Within r²SCAN, tetragonal Cs₄Pb₄Cl₃F₉ (P4mm) is found to have a unit-cell volume of 533.0 Å³ and a number of formula units Z of 1.